Simulation summary

Crystal & Space group & Method & Result \\
\hline
Ba$_{2}$Mg$_{2}$Bi$_{2}$O & P6$_{3}$/mmc & DFT (PBEsol) & volume of the unit cell (Z = 2) 404.9 Å³ \\
Cu$_{2}$ZnPbS$_{4}$ & I-42m & DFT (LDA) & cell volume V (16 atoms) 313.8 Å³ \\
ScPSe & Pnma & DFT (r2SCAN) & unit-cell volume (Z = 4) 220.9 Å³ \\
β-Zn2V2O7 & C2/m & SevenNet-l3i5 (machine-learned potential) & unit cell volume (22 atoms) 278.9 Å³ \\